Simulation summary

Task: estimate the MACE-MPA-0 (machine-learned potential) result for LaLu3O6 (space group Cm).
Answer: volume of the unit cell (Z = 2) 278.5 Å³

Task: estimate the r2SCAN result for hexagonal Er2ZnGe3 (space group P6/mmm).
Answer: unit cell volume (Z = 2) 237.6 Å³

Q: What does PBE give for MgPtAs2 (space group R3m)?
A: The unit cell volume (hexagonal axes, 12 atoms) is 294.9 Å³.

Q: What does r2SCAN give for AcMgPuO6 (space group P312)?
A: The unit cell volume (Z = 1) is 135.3 Å³.